Computed values

crystal & symmetry & functional & result \\
\hline
BaMgSi2 & Pnma & r²SCAN & energy above hull (E_hull) 8 meV per atom; E_coh 3.69 eV per atom; DOS(EF) 0.18 per eV per atom; γ_band 1.72 mJ/(mol K²); density ρ 3.67 g/cm3 \\
Pt₃Rh₇ & C2/m & r²SCAN & energy above hull (E_hull) 3 meV per atom; E_coh 5.53 eV per atom; DOS(EF) 1.50 per eV per atom; γ_band 35.4 mJ/(mol K²); density ρ 15.29 g/cm3; ΔEf with SOC -0.028 eV per atom \\
Ru₂Sn₃Y₃ & C2/m & r²SCAN & energy above hull (E_hull) 115 meV per atom; E_coh 4.91 eV per atom; DOS(EF) 0.50 per eV per atom; γ_band 9.36 mJ/(mol K²); density ρ 7.21 g/cm3; ΔEf with SOC -0.566 eV per atom \\
CaIn₂Y & P4/mmm & r²SCAN & energy above hull (E_hull) 9 meV per atom; E_coh 3.34 eV per atom; DOS(EF) 0.47 per eV per atom; γ_band 4.48 mJ/(mol K²); density ρ 5.45 g/cm3 \\
BiInS₂ & P2₁/m & r2SCAN+rVV10 & energy above hull (E_hull) 23 meV per atom; E_coh 3.39 eV per atom; DOS(EF) 0.01 per eV per atom; γ_band 0.08 mJ/(mol K²); density ρ 6.10 g/cm3; ΔEf with SOC -0.536 eV per atom \\
Cs5BaI6 & C2/m & r2SCAN+rVV10 & energy above hull (E_hull) 76 meV per atom; E_coh 2.93 eV per atom; DOS(EF) 0.41 per eV per atom; γ_band 11.6 mJ/(mol K²); density ρ 4.06 g/cm3; ΔEf with SOC -1.678 eV per atom \\
CaCo₂La₂ & Cmmm & r²SCAN & energy above hull (E_hull) 84 meV per atom; E_coh 3.85 eV per atom; DOS(EF) 0.62 per eV per atom; γ_band 7.30 mJ/(mol K²); density ρ 4.99 g/cm3 \\
Ba₈Sc & I4/mmm & r²SCAN & energy above hull (E_hull) 125 meV per atom; E_coh 2.13 eV per atom; DOS(EF) 1.01 per eV per atom; γ_band 21.51 mJ/(mol K²); density ρ 3.54 g/cm3 \\
Sc5Pt2Au & Pbam & r²SCAN & energy above hull (E_hull) 97 meV per atom; E_coh 5.27 eV per atom; DOS(EF) 0.98 per eV per atom; γ_band 18.48 mJ/(mol K²); density ρ 8.36 g/cm3; ΔEf with SOC -0.915 eV per atom \\
ordered SnSe₀.₈S₀.₂ & I4/mmm & r2SCAN+rVV10 & energy above hull (E_hull) 58 meV per atom; E_coh 3.55 eV per atom; DOS(EF) 0.013 per eV per atom; γ_band 0.06 mJ/(mol K²); density ρ 5.95 g/cm3; ΔEf with SOC -0.419 eV per atom \\
Ba8NiAu2Zn & P2/m & r²SCAN & energy above hull (E_hull) 65 meV per atom; E_coh 2.71 eV per atom; DOS(EF) 0.81 per eV per atom; γ_band 22.8 mJ/(mol K²); density ρ 4.63 g/cm3; ΔEf with SOC -0.266 eV per atom \\
Sr5Al4 & C2/m & r²SCAN & energy above hull (E_hull) 64 meV per atom; E_coh 2.76 eV per atom; DOS(EF) 0.67 per eV per atom; γ_band 14.31 mJ/(mol K²); density ρ 2.88 g/cm3 \\